crystal & space group & functional & result \\
\hline
B₂AsSb & R3m & RPBE & conventional cell volume (hexagonal axes) 198.4 Å³; number of atoms in the cell 12 \\
SiP2O7 & Pa-3 & PBE+D3 & conventional cell volume 455.2 Å³; number of atoms in the cell 40 \\